Calculations on ThZn4 (space group I4/mmm, no. 139) with r2SCAN meta-GGA yield a unit cell volume of 184.8 Å³ and a number of atoms in the cell of 10. Calculations on TiMoIrO9 (space group P4mm, no. 99) with SevenNet-l3i5 (machine-learned potential) yield a unit cell volume (12 atoms) of 170.5 Å³ and a volume per atom of 14.21 Å³.